First-principles data

formula & symmetry & functional & result \\
\hline
Hf$_{2}$Pd$_{9}$V & P4/mmm & r2SCAN meta-GGA & unit cell volume (12 atoms) 185.2 Å³; volume per atom 15.43 Å³ \\
GaInLu$_{3}$N$_{5}$ & Imm2 & r2SCAN meta-GGA & unit cell volume 251.2 Å³; number of formula units Z 2; volume per atom 12.56 Å³ \\
Al$_{2}$Mn$_{3}$Si$_{4}$ & Cmcm & r2SCAN meta-GGA & unit cell volume (36 atoms) 463.7 Å³ \\
AlGaMg$_{4}$Pd$_{2}$ & P$\bar{6}$m2 & optB86b-vdW & conventional cell volume 143.8 Å³; number of formula units Z 1 \\
MnRh$_{2}$Ta & P4/mmm & PET-OMat-S (machine-learned potential) & volume of the unit cell (4 atoms) 58.38 Å³ \\
RhSSb & Pca2$_{1}$ & r2SCAN meta-GGA & unit cell volume (12 atoms) 223.8 Å³; volume per atom 18.65 Å³ \\
P$_{3}$W$_{2}$ & P$\bar{6}$m2 & rev-vdW-DF2 & unit cell volume (5 atoms) 78.44 Å³ \\
magnesium orthosilicate (Mg$_{2}$SiO$_{4}$) & Fddd & r2SCAN meta-GGA & unit-cell volume 583.0 Å³; number of formula units Z 8 \\
Ga$_{3}$SSe$_{4}$Y$_{8}$ & R$\bar{3}$m & r2SCAN meta-GGA & unit-cell volume (hexagonal axes, Z = 3) 1173 Å³ \\
Al$_{5}$As$_{3}$InP$_{3}$ & P3m1 & HSE06 hybrid DFT & conventional cell volume (Z = 1) 269.5 Å³ \\
Ge$_{2}$N$_{4}$Si & I$\bar{4}$2d & r2SCAN meta-GGA & cell volume V (Z = 4) 299.2 Å³; volume per atom 10.69 Å³ \\
In₂GaAlS₆ & No. 146 & DFT (PBE) & unit cell volume (hexagonal axes) 613.0 Å³; number of formula units Z 3; volume per atom 20.43 Å³ \\
In5GaNP4As & R3 & PET-OMAD-S (machine-learned potential) & conventional cell volume (hexagonal axes) 827.2 Å³; number of formula units Z 3 \\
BeC$_{2}$Nb$_{4}$ & C2/m & r2SCAN meta-GGA & cell volume 187.7 Å³; number of atoms in the cell 14 \\
rock-salt gallium telluride & Fm$\bar{3}$m & SCAN & cell volume (Z = 4) 197.7 Å³ \\
ZrCl4 & P2/c & PBE+D3 & volume of the unit cell (Z = 2) 278.1 Å³ \\
BGaInN$_{3}$ & Imm2 & r2SCAN meta-GGA & unit-cell volume (Z = 2) 126.4 Å³ \\
Mn$_{6}$S$_{9}$Sb$_{2}$ & P$\bar{3}$1m & r2SCAN+rVV10 & conventional cell volume 329.0 Å³; number of atoms in the cell 17 \\
LiNSr & P4$_{2}$/mmc & HSE06 hybrid DFT & unit cell volume 106.9 Å³; number of atoms in the cell 6; volume per atom 17.82 Å³ \\
Cd5SeTe4 & Imm2 & r2SCAN meta-GGA & conventional cell volume 677.5 Å³; number of formula units Z 2; volume per atom 33.87 Å³ \\
Ba$_{2}$NaO$_{6}$Ru & Fm$\bar{3}$m & r2SCAN meta-GGA & unit cell volume 561.1 Å³; number of formula units Z 4; volume per atom 14.03 Å³ \\
ordered Cd$_{0.5}$Zn$_{0.5}$In$_{2}$O$_{4}$ & F$\bar{4}$3m & PET-OMAD-S (machine-learned potential) & unit-cell volume 747.2 Å³; number of atoms in the cell 56; volume per atom 13.34 Å³ \\
O$_{6}$Sr$_{2}$TaTl & Fm$\bar{3}$m & HSE06 hybrid DFT & unit cell volume 570.6 Å³; number of formula units Z 4; volume per atom 14.27 Å³ \\
ordered CdS$_{0.8}$Se$_{0.2}$ & I$\bar{4}$ & PET-MAD-S 1.6 (machine-learned potential) & unit-cell volume 520.3 Å³; number of atoms in the cell 20 \\